A N-on-O substitution (N_O) in HgPtV2O8 in C2/m was studied in r2SCAN, where its room-temperature linewidth of the acceptor emission band equals 0.48 eV and its Huang-Rhys factor of the defect equals 7.3.
Nb on W's site in Bi3Rh3W5O24 in P1 was studied in r2SCAN, where its room-temperature linewidth of the acceptor emission band equals 0.43 eV and its Huang-Rhys factor of the defect equals 6.4.
Within r2SCAN+rVV10, a P-on-S substitution (P_S) in InAlS3 in Cmc21 is found to have a room-temperature linewidth of the acceptor emission band of 0.40 eV and a Huang-Rhys factor of the defect of 16.8.
Within r2SCAN, a N-on-O substitution (N_O) in InIrV2O8 in C2/m is found to have a room-temperature linewidth of the acceptor emission band of 0.40 eV and a Huang-Rhys factor of the defect of 3.8.